Calculated properties

* orthorhombic Au1 La1 S1 Sr1 Te2 in Cmcm, No. 63: DFT (r2SCAN) unit cell volume (Z = 4) 706.4 Å³, volume per atom 29.43 Å³